Mn3AlC (space group Pm-3m) by r2SCAN → vibrational entropy (50 K) 6.0 J/(mol K), vibrational entropy (100 K) 29.5 J/(mol K), vibrational entropy (200 K) 79.0 J/(mol K), vibrational entropy (298 K) 117.5 J/(mol K), vibrational entropy (600 K) 196.0 J/(mol K), vibrational entropy (1000 K) 257.5 J/(mol K)
TiV2C2 (space group Immm) by r2SCAN → vibrational entropy (50 K) 1.5 J/(mol K), vibrational entropy (100 K) 11.5 J/(mol K), vibrational entropy (200 K) 42.5 J/(mol K), vibrational entropy (298 K) 73.0 J/(mol K), vibrational entropy (600 K) 144.0 J/(mol K), vibrational entropy (1000 K) 203.5 J/(mol K)
LaNi2Al5 (space group Immm) by r2SCAN → vibrational entropy (50 K) 12.8 J/(mol K), vibrational entropy (100 K) 55.2 J/(mol K), vibrational entropy (200 K) 144.8 J/(mol K), vibrational entropy (298 K) 212.0 J/(mol K), vibrational entropy (600 K) 343.2 J/(mol K), vibrational entropy (1000 K) 443.2 J/(mol K)
Sr3In11 (space group Immm) by r2SCAN → vibrational entropy (50 K) 153 J/(mol K), vibrational entropy (100 K) 337 J/(mol K), vibrational entropy (200 K) 561 J/(mol K), vibrational entropy (298 K) 697 J/(mol K), vibrational entropy (600 K) 939 J/(mol K), vibrational entropy (1000 K) 1117 J/(mol K)